Calculated properties

Pd4Ca3B4C3 (space group I4/mmm, #139) | r2SCAN+rVV10 | unit-cell volume: 378.8 Å³ | number of atoms in the cell: 28
Y5Sr2As5 (space group I4/mmm, #139) | r²SCAN | unit-cell volume (24 atoms): 713.3 Å³
LaLi3Sb2 (space group P-3m1, #164) | r²SCAN | unit-cell volume (6 atoms): 139.4 Å³ | volume per atom: 23.24 Å³
VSi2N4 (space group P63/mmc) | r²SCAN | unit-cell volume (Z = 2): 142.1 Å³
Al10TiNb (space group P312, #149) | GGA-PBE | unit-cell volume (12 atoms): 195.7 Å³
ReHfS2Se2 (space group P-6m2, #187) | PBE+D3(BJ) | unit-cell volume (Z = 1): 123.5 Å³ | volume per atom: 20.58 Å³
PtCaTeO6 (space group P-31c, #163) | r²SCAN | unit-cell volume (Z = 2): 235.3 Å³
MoSi2-type Al2Os | r²SCAN | unit-cell volume: 82.70 Å³ | number of formula units Z: 2 | volume per atom: 13.78 Å³